compound	space group	method	result
Be2SiON2	#119	r²SCAN	unit cell volume 93.96 Å³; number of atoms in the cell 12; volume per atom 7.830 Å³
TiCdCu2Te4	#121	PET-OMat-S (machine-learned potential)	unit cell volume (Z = 2) 472.7 Å³
ScYO3	P3m1	r²SCAN	unit cell volume (Z = 1) 61.78 Å³
Co2HfSi	#123	LDA	unit cell volume (Z = 1) 48.88 Å³; volume per atom 12.22 Å³
PrKO2	#166	MACE-MPA-0 (machine-learned potential)	unit cell volume (hexagonal axes, 12 atoms) 224.7 Å³; volume per atom 18.72 Å³
ZnTe	F-43m	optB88-vdW	unit cell volume (Z = 4) 234.4 Å³
ZrHfCu	P4/nmm	SevenNet-l3i5 (machine-learned potential)	unit cell volume (Z = 2) 114.8 Å³
MnAuTe2	I-42d	r²SCAN	unit cell volume 483.7 Å³; number of atoms in the cell 16; volume per atom 30.23 Å³
AlSc2Si	#38	r²SCAN	unit cell volume (Z = 2) 156.8 Å³
chi-Co3W	-	PET-OMat-S (machine-learned potential)	unit cell volume (8 atoms) 92.18 Å³
NiFeMnH3	#65	r²SCAN	unit cell volume (24 atoms) 168.2 Å³; volume per atom 7.010 Å³
Sn2Cu2Y	#129	r2SCAN+D3(BJ)-ATM	unit cell volume 199.7 Å³; number of formula units Z 2
GaSrLi3Te4	#215	r²SCAN	unit cell volume 284.1 Å³; number of atoms in the cell 9; volume per atom 31.57 Å³
RhHf	#221	vdW-DF2	unit cell volume (Z = 1) 37.24 Å³
Ti4CN3	Pm-3m	PET-OMat-S (machine-learned potential)	unit cell volume (8 atoms) 77.99 Å³
InYbCs2I6	#225	r2SCAN+rVV10	unit cell volume (Z = 4) 1844 Å³